InGa2P2As (I-4m2), at 1 GPa
functional: r²SCAN
lowest optical phonon at the zone centre (negative if imaginary): 73.06 cm⁻¹
mean lattice thermal conductivity at 300 K: 37.33 W/(m K)
lattice thermal conductivity across the c axis at 300 K: 40.62 W/(m K)
mean lattice thermal conductivity at 300 K with a single isotope of each element: 38.13 W/(m K)

Al5As2Sb3 (R3m), on the lattice of Ga5As2Sb3
functional: MACE-MPA-0 (machine-learned potential)
lowest optical phonon at the zone centre (negative if imaginary): 38.65 cm⁻¹